Calculated properties

Nb5ZrC6 in C2/m by r²SCAN -> unit-cell volume 276.2 Å³, number of atoms in the cell 24
GaZnTiHf in I-4m2 by PBEsol -> unit-cell volume (8 atoms) 129.8 Å³
CuAl2-type In2Ag by r²SCAN -> unit-cell volume 269.3 Å³, number of formula units Z 4
platinum in Fm-3m by PBEsol -> unit-cell volume 60.08 Å³, number of atoms in the cell 4